DFT results

alpha-iron tetraphosphide; B3LYP; unit cell volume 453.3 Å³; number of formula units Z 6
Sr4In6O12Te (I-43m); MACE-MPA-0 (machine-learned potential); unit-cell volume 1107 Å³; number of atoms in the cell 46
Li3CuS2 (I-42d); DFT-HSE06; unit cell volume 354.7 Å³; number of formula units Z 4
TiGeTe (P4/nmm); vdW-DF3-opt2 (remark: doubtful: it relaxed to a cell whose proportions differ from the given one's by over 8%); conventional cell volume 119.0 Å³; number of formula units Z 2; volume per atom 19.83 Å³
NaBaN (P4/mmm); DFT-r2SCAN; cell volume 76.98 Å³; number of atoms in the cell 3; volume per atom 25.66 Å³
ZrNH (F-43m); MN15; unit cell volume (Z = 4) 122.5 Å³; volume per atom 10.21 Å³
VMnCoAl (P4mm); DFT-r2SCAN; cell volume 47.00 Å³; number of formula units Z 1; volume per atom 11.75 Å³
InAl3Ga3P4Sb3 (Cm); DFT-HSE06; cell volume V (Z = 2) 685.6 Å³
Na2CdGe2S6 (Cc); r2SCAN+rVV10; unit-cell volume (Z = 4) 1045 Å³
Ca2ScVO6 (P21/c); DFT-r2SCAN; volume of the conventional unit cell (20 atoms) 227.6 Å³
Ca2Ag5AuGa4 (Immm); PET-MAD-S 1.6 (machine-learned potential); volume of the conventional unit cell 465.1 Å³; number of formula units Z 2
KCoTiS3 (P21/m); DFT-r2SCAN; cell volume V (12 atoms) 247.8 Å³